BaPdPtTlIn (P4/nmm) by DFT-r2SCAN -> calculated band gap 0.0 eV
Ca<sub>2</sub>NiPd<sub>4</sub>As<sub>3</sub> (No. 115) by DFT-r2SCAN -> formation energy -0.7 eV/atom
Fe<sub>2</sub>Co<sub>3</sub>Ga (No. 164), (10-14) facet by DFT-r2SCAN -> work function 4.8 eV
Sc<sub>6</sub>Sn<sub>2</sub>O (No. 225) by DFT-r2SCAN -> volume 20 Å³/atom
LaYO<sub>3</sub> (No. 156), 3/3 SL by r2SCAN0 -> calculated band gap 6.4 eV
CuTaF6 (R-3) by r2SCAN+SOC (remark: The undoped crystal's own electrons and holes change the coefficient by 10 μV/K or more up to 10¹⁹ per cm³ at 900 K, and the second set's often at heavier doping and lower temperature too. Those values hang on the gap, and on giving electrons and holes the same relaxation time. r2SCAN usually makes a gap too narrow. HSE06 gives these bands a gap of 2.69 eV; The holes are so heavy that they may hop rather than move in bands, which the calculation assumes) -> undoped Seebeck coefficient (a, 600 K) 147 μV/K, undoped Seebeck coefficient (a, 900 K) 106 μV/K, undoped Seebeck coefficient (c, 600 K) 777 μV/K, undoped Seebeck coefficient (c, 900 K) 523 μV/K
Cs2RbCr2Br7 (I4/mmm) by r2SCAN+U+rVV10 -> electrons per atom (filled shells, Cs 5p) 6.0, band centre from the Fermi level (filled shells, Cs 5p) -8.52 eV, electrons per atom (filled shells, Rb 4p) 6.0, band centre from the Fermi level (filled shells, Rb 4p) -11.07 eV, electrons per atom (filled shells, Cr 3d) 4.7, band centre from the Fermi level (filled shells, Cr 3d) -2.31 eV
Sr<sub>2</sub>AgAu (No. 11) by DFT-r2SCAN -> field gradient Vzz (Ag) 5.66 ×10²¹ V/m², field gradient's asymmetry (Ag) 0.76
HfBe (No. 63) by DFT-r2SCAN -> field gradient Vzz (Hf) 7.81 ×10²¹ V/m², field gradient's asymmetry (Hf) 0.79, quadrupole coupling size (Hf) 636 MHz, highest NQR line (Hf) 127 MHz, field gradient Vzz (Be) 0.35 ×10²¹ V/m², field gradient's asymmetry (Be) 0.10
Y<sub>3</sub>Mg<sub>4</sub>Rh<sub>4</sub> (No. 71) by DFT-r2SCAN -> formation energy -0.6 eV/atom
C8H7N3O (P21/c) by r2SCAN+rVV10 -> energy above hull 235 meV/atom, cohesive energy 5.10 eV/atom, density 1.52 g/cm³
Ac<sub>2</sub>IrTe (No. 166) by r2SCAN+rVV10 -> resistivity times mean free path along worst axis 21.9 ×10⁻¹⁶ Ω m²
Sr4AsCl5 (C2/m) by r2SCAN+rVV10 -> energy above hull 48 meV/atom, cohesive energy 4.26 eV/atom, density 3.24 g/cm³
Sc<sub>6</sub>UO<sub>12</sub> (No. 148) by DFT-PBEsol (remark: without LO-TO splitting) -> highest zone-center phonon frequency 749 cm-1
BaCo<sub>2</sub>(PO<sub>4</sub>)<sub>2</sub> (No. 148) by r2SCAN+U -> electron mass (in the ab plane) 4.5 m_e
Gd2ZnTiO6 (P21/c), at 300 K by DFT-r2SCAN -> frequency below which heat is carried in 100 nm grains (50%) 67 cm-1, frequency below which heat is carried in 100 nm grains (90%) 222 cm-1
Fr2RbCoF6 (Immm) by r2SCAN+U shifted to the HSE06 gap -> refractive index at 589 nm (along a) 1.59, refractive index at 589 nm (along b) 1.59, refractive index at 589 nm (along c) 1.57
Ti5Si3 on InGaP2(110) by DFT-r2SCAN -> interface energy 0.216 J/m²
Ag<sub>3</sub>FeO<sub>4</sub> (No. 121) by DFT-HSE06 -> calculated gap of one spin 2.13 eV
NbOF<sub>3</sub> (No. 136) by r2SCAN+SOC -> valence spin splitting 0.00 meV, valence spin splitting coefficient α 0.00 eV Å, conduction spin splitting 0.00 meV, conduction spin splitting coefficient α 0.00 eV Å
AgZn<sub>2</sub>AlO<sub>4</sub> (No. 121) by PBEsol, with the gap widened to HSE06's -> electronic permittivity with the gap widened to HSE06's 4.0, static permittivity with the gap widened to HSE06's 9.4
BaPd<sub>6</sub>In<sub>12</sub> (No. 166) by DFT-r2SCAN -> resistivity times mean free path along worst axis 23.9 ×10⁻¹⁶ Ω m²
Sr<sub>6</sub>Bi<sub>3</sub>O<sub>2</sub> (No. 139) by r2SCAN+rVV10 -> bulk modulus 42 GPa
C<sub>10</sub>H<sub>12</sub>P<sub>2</sub>O<sub>4</sub> (No. 2) by HSE06+D3 -> density 1.417 g/cm³, mean distance to the nearest neighbour 1.213 Å, lattice constant a 5.577 Å, lattice constant b 6.328 Å, lattice constant c 8.985 Å, mean distance from the P site to its 2 nearest neighbours 1.409 Å
MgMoO4 (F-43m) by DFT-r2SCAN -> static dielectric constant 3; vs experimental value: MgMoO4 (C2/m): static permittivity = 7.07 (ceramic, at microwave frequency)
U<sub>3</sub>TiGe<sub>5</sub> (No. 193) by DFT-r2SCAN -> formation energy -0.5 eV/atom
LaAu2Si2 (I4/mmm) by PBEsol+SOC -> plasma energy 4.7 eV, root mean square Fermi speed 0.76 ×10⁶ m/s, states of both spins at Fermi level 0.28 per eV per atom, electron phonon coupling lambda 0.33, transport electron phonon coupling 0.35, phonon energy below which half of the transport coupling lies 8.9 meV
Cu<sub>5</sub>Zn<sub>4</sub>Al (No. 123) by DFT-r2SCAN -> mean Bader charge (Cu) -0.44 e, mean Bader charge (Zn) 0.17 e, mean Bader charge (Al) 1.52 e
LiAg2NbSeS3 (Cm) by DFT-HSE06 -> highest zone-centre vibration of the computed cell 441.1 cm⁻¹, energy of mixing from LiAg2NbSe4 and LiAg2NbS4 in the P-42m structure -1.582 meV/atom
MnFe<sub>2</sub>ZnC (No. 123) by DFT-r2SCAN -> resistivity times mean free path along worst axis 29.2 ×10⁻¹⁶ Ω m²
Y2AgAuS4 (P-6m2) by r2SCAN+rVV10 -> band centre from the valence band top (filled shells, S 3p) -2.36 eV
K<sub>2</sub>CaCuCl<sub>5</sub> (No. 36) by r2SCAN+rVV10 -> mean Bader charge (K) 0.86 e, mean Bader charge (Ca) 1.59 e, mean Bader charge (Cu) 0.61 e, mean Bader charge (Cl) -0.78 e